DFT results

Task: estimate the r2SCAN result for Ga4PtNi3 (R3).
Answer: spin polarisation of the current, negative for the minority spin 0.00 %, lowest plasma frequency of any direction 3.08 eV, highest plasma frequency of any direction 3.14 eV, resistivity times mean free path 21.6 10⁻¹⁶ Ω m², resistivity times mean free path, along the best axis 21.2 10⁻¹⁶ Ω m² and resistivity times mean free path, along the worst axis 21.9 10⁻¹⁶ Ω m²